With PBEsol+DMFT, we obtain for Cs$_{2}$NiH$_{5}$ [P4/mmm] a calculated E$_{g}$ of 0.0 eV. Calculations on Rb$_{3}$GaSb$_{2}$ [Ibam] with r2SCAN+rVV10 yield a nearest-neighbour Ga–Sb distance of 2.76 Å and a nearest-neighbour Rb–Sb distance of 3.53 Å. Calculations on I-42d ZnGeP2(100) on Pnma CaMnO3(010) with r2SCAN+rVV10 with HSE06 band edges yield a valence band step from CaMnO$_{3}$ to ZnGeP$_{2}$ of 1.62 eV and a conduction band step from CaMnO$_{3}$ to ZnGeP$_{2}$ of 1.58 eV. Calculations on YNb$_{2}$Ru$_{5}$B$_{2}$ [Cmmm] with r2SCAN yield a single-crystal elastic constant C11 of 456 GPa, a single-crystal elastic constant C12 of 157 GPa, a single-crystal elastic constant C13 of 143 GPa, a single-crystal elastic constant C22 of 414 GPa, a single-crystal elastic constant C23 of 143 GPa and a single-crystal elastic constant C33 of 443 GPa.